First-principles data

MnB12S11O54 [P1] by r2SCAN+rVV10 (remark: the magnetic order is undecided) → magnetic moment per formula unit 1.00 μB
CoCrCl6 [R3, No. 146] by r2SCAN+U+rVV10 → magnetic moment per formula unit 3.00 μB
Cu2CoO3 [Pmmn] by GGA-PBE (remark: not the ground state) → net magnetic moment 2.39 μB/formula unit
CrSiO4 [I41md, No. 109] by r2SCAN+U → total magnetic moment 2.00 μB/formula unit
Y5Mo2O12 [C2/m, No. 12] by GGA-PBE → total magnetic moment 0.00 μB/formula unit
Ca2Bi4O7I2 [Cmm2, No. 35] by r2SCAN+rVV10 → total spin moment 0.00 μB/formula unit
Ba3MnIrO6 [R-3c, No. 167] by r²SCAN (remark: another spin order may be lower) → net magnetic moment 4.00 μB per formula unit
FeCoPt [C2/m, No. 12] by LDA (remark: another spin order may be lower) → net magnetisation 4.62 μB per formula unit
V2Cu3Pd3 [C222, No. 21] by GGA-PBEsol (remark: not the ground state) → total spin moment 1.84 μB/formula unit
Ca4ZnGa2 [R-3m, No. 166] by r²SCAN → net magnetic moment 0.58 μB per formula unit
CuCdAlTe3 [Cm] by r2SCAN+rVV10 → magnetic moment per formula unit 0.00 μB
TiVNi2Si4 [P4/mmm, No. 123] by PBEsol+SOC (remark: another spin order may be lower) → net moment 0.69 μB/formula unit
ScNbGaC [P63mc, No. 186] by r²SCAN → total spin moment 0.00 μB/formula unit
MgCdSe2 [I-42d, No. 122] by r2SCAN+rVV10 → total spin moment 0.00 μB per formula unit
Ta2Al4C5 [R-3m, No. 166] by r²SCAN → magnetic moment 0.00 μB/formula unit
BaFe2OSe2 [P4/mmm, No. 123] by r²SCAN → net moment per formula unit 0.00 μB
Co3CuO [Pm-3m, No. 221] by GGA-PBEsol (remark: another spin order may be lower) → net moment 3.92 μB/formula unit
Sr2CaWO6 [Pmmn] by r²SCAN → net magnetic moment 0.00 μB/formula unit
LiMn2NSe [P4/mmm] by r²SCAN → net moment per formula unit 0.00 μB
BaMgI4 [P4/nbm, No. 125] by r2SCAN+rVV10 → net moment per formula unit 0.00 μB
TiNbWPb [P4/nmm, No. 129] by r²SCAN → total magnetic moment 0.00 μB per formula unit
PtBe2 [Fddd, No. 70] by r²SCAN → magnetic moment 0.00 μB per formula unit
LiTlO2 [Pmc21] by r2SCANh → total spin moment 0.00 μB/formula unit
UMoO6 [P4/nmm] by r²SCAN → magnetic moment per formula unit 0.00 μB